Calculated properties

Formula  Symmetry  Case  Functional  Remark  Surface EA [eV]
monoclinic Pb2CrF7(011)  P21/c  top layer F, then F, F, Cr, F, Pb and F, from the bulk band edges  HSE06  -  3.18
trigonal Rb3Er(PO4)2(0001)  P-3m1  top layer a half layer of Rb, then O, from the bulk band edges  HSE06  4f levels left out  -0.60
cubic Mg3HgSe4(210)  P-43m  top layer a half layer of Mg, then Se, Mg (out of MgHg) and Se, from the bulk band edges  r²SCAN+rVV10  -  4.87
Sr2CoWO6  P-1  (1-10) surface, ending in half a plane of Co over SrO2, from the bulk band edges  r²SCAN+U  -  2.00
orthorhombic Mg4Se3S(010)  Pmn21  top layer Mg2SeS, then Mg2Se2, from the bulk band edges  HSE06  -  3.05
ternary skutterudite Rh2Ge3Se3(11-20)  R-3  top layer Se, then Ge, from the bulk band edges  r2SCAN  -  4.12
trigonal PtSeTe(11-20)  P3m1  3.9 Å thick layer  PBEsol  -  4.16
Li2EuGeS4  I-42m  (101) surface, ending in half a plane of Eu over S, from the bulk band edges  r2SCAN  -  2.42